Simulation summary

| compound | system | functional | surface ionization energy [eV] |
|---|---|---|---|
| double perovskite Ca₂CrSbO₆ | (101̄) slab, top layer 2 O, then O, from the bulk band edges | r2SCAN+U | 5.5 |